## intermetallic HfCu4Ga (#216)
PBEsol+SOC results
unit cell volume (24 atoms): 321.7 Å³

## InSiTe3 (#162)
vdW-DF2 results
unit cell volume (10 atoms): 358.6 Å³
volume per atom: 35.86 Å³

## AlSCl (#156)
CHGNet 0.3.0+D3(BJ) (machine-learned potential) results
unit cell volume (3 atoms): 67.50 Å³

## InNbS2 (P-6m2)
r2SCAN+rVV10 results
unit cell volume (Z = 1): 81.68 Å³

## Si2(NH3)NH3Cl10 (#1)
r2SCAN+D4 results
unit cell volume: 420.6 Å³
number of formula units Z: 1

## intermetallic MgPdSn (#62)
r²SCAN results
unit cell volume (Z = 4): 235.1 Å³

## ruthenium arsenide Ru2As (#62)
r²SCAN results
unit cell volume: 166.9 Å³
number of atoms in the cell: 12

## titanium niobium germanide TiNb2Ge (#63)
r²SCAN results
unit cell volume (16 atoms): 266.9 Å³

## Cs2Ag2PaTe4 (C222)
r2SCAN+rVV10 results
unit cell volume (Z = 2): 687.2 Å³
volume per atom: 38.18 Å³

## chromic oxide (Cr2O3) (#61)
r2SCAN+U results
unit cell volume: 382.4 Å³
number of formula units Z: 8

## intermetallic MgPt2Al (#123)
MS-PBEl results
unit cell volume (4 atoms): 59.74 Å³
volume per atom: 14.93 Å³

## palladium indium oxide PdInO2 (#166)
HSE12 results
unit cell volume (hexagonal axes): 166.1 Å³
number of formula units Z: 3

## ordered Mg0.5Zn0.5S0.75Te0.25 (#8)
HSE06 results
unit cell volume (16 atoms): 376.0 Å³

## tantalum niobium vanadium nitride Ta4NbVN6 (#143)
MACE-MPA-0 (machine-learned potential) results
unit cell volume (Z = 1): 131.0 Å³
volume per atom: 10.91 Å³

## lead zirconium hafnium oxide Pb2ZrHfO6 (#160)
r²SCAN results
unit cell volume (hexagonal axes): 432.7 Å³
number of formula units Z: 3

## cesium ruthenium sulfide CsRu2S2 (#139)
PBE results
unit cell volume: 220.4 Å³
number of atoms in the cell: 10